DFT results

KLi3Nb4O12 (space group R3); LDA; cell volume V (hexagonal axes) 661.4 Å³; number of formula units Z 3
tetragonal LiBeSb (space group P4/nmm); PET-OMat-S (machine-learned potential); unit-cell volume 107.8 Å³; number of atoms in the cell 6
trigonal MoRu₆Co₃ (space group P3m1); SevenNet-l3i5 (machine-learned potential); cell volume V 133.9 Å³; number of formula units Z 1
tetragonal TaAu₂Cu (space group P4mm); PET-OMAD-S (machine-learned potential); volume of the unit cell (Z = 1) 62.60 Å³
Ga4TeSe2S (space group P3m1); LDA; unit-cell volume 192.1 Å³; number of formula units Z 1
tetragonal Hf₃TiCN₃ (space group I4mm); PBE; unit-cell volume 184.8 Å³; number of atoms in the cell 16
CdCl2 (space group R-3m); PBE+D3(BJ); unit cell volume (hexagonal axes, Z = 3) 225.1 Å³
HfTi2Nb3C5N (space group Cm); PBEsol; cell volume V (24 atoms) 258.6 Å³
monoclinic Ge₇Si (space group Cm); HISS+SOC; cell volume V 353.2 Å³; number of formula units Z 2
ErGeS (space group P4/nmm); MACE-MPA-0 (machine-learned potential); volume of the unit cell (6 atoms) 124.2 Å³
tetragonal NbZr₅N₆ (space group P4/mmm); LDA; cell volume 137.3 Å³; number of formula units Z 1; volume per atom 11.44 Å³
hexagonal Zr₇Ru₃ (space group P6₃mc); r2SCAN; cell volume V (Z = 2) 412.8 Å³; volume per atom 20.64 Å³